First-principles data

rhombohedral ScKSeS (R3m, no. 160) was studied in r²SCAN, where its n-type DOS effective mass equals 2.0 mₑ, its N_c at 300 K equals 7.2e+19 cm^-3, its E_CB2 − E_CB1 equals 1.37 eV, its hole effective mass m_p* equals 0.68 mₑ, its hole density-of-states effective mass equals 1.5 mₑ and its effective DOS N_v (T = 300 K) equals 4.5e+19 cm^-3.
Within r²SCAN, perovskite GaGdO3 is found to have an n-type DOS effective mass of 0.52 mₑ, a N_c at 300 K of 9.4e+18 cm^-3, an energy distance to the next-lowest conduction band with the same spin orientation of 0.28 eV, a hole effective mass m_p* of 4.9 mₑ, a hole density-of-states effective mass of 8.6 mₑ and an effective DOS N_v (T = 300 K) of 6.3e+20 cm^-3.